{"compound": "cubic tungsten dioxide", "space_group": "Fm-3m", "system": "temperature: 300", "method": "Boltzmann equation in r2SCAN+U", "mean width of the phonons, as a share of their frequency, in r2SCAN+U at 300 K [%]": 0.9, "share of the lattice thermal conductivity that is tunnelling between modes at 300 K by the Boltzmann equation in r2SCAN+U [%]": 0.71}